Simulation summary

| formula | space group | method | remark | result |
|---|---|---|---|---|
| GaAl(H$_2$S)BrCl$_5$·H$_2$O | P1, #1 | DFT-r2SCAN | - | crystallographic density D$_x$ 2.08 g/cm³; formation energy with respect to competing phases -26 meV atom⁻¹; E$_{coh}$ 3.26 eV per atom |
| amorphous silicon barium oxynitride (Si$_{0.89}$Ba$_{0.11}$O$_{0.344}$N$_{1.031}$) | - | r2SCAN+rVV10 | a learned potential made the glass | dens. 3.264 g/cm³; Young's modulus 155.449 GPa; mean cationic coordination number ⟨CN⟩ 4.395; average bond distance 1.952 Å; energy of formation from the elements -1.527 eV per atom |
| Al$_5$NiMg | Cmcm, #63 | DFT-r2SCAN | - | crystallographic density D$_x$ 3.19 g/cm³; formation energy with respect to competing phases 19 meV atom⁻¹; E$_{coh}$ 3.70 eV per atom; N(E$_F$) 0.29 per eV per atom |
| BiAg$_3$O$_4$ | P1, #1 | DFT-PBEsol | - | crystallographic density D$_x$ 8.618 g/cm³; average nearest-neighbour interatomic distance 2.143 Å; cell length a 6.127 Å; b-axis length 6.314 Å; cell parameter along the c axis 6.567 Å |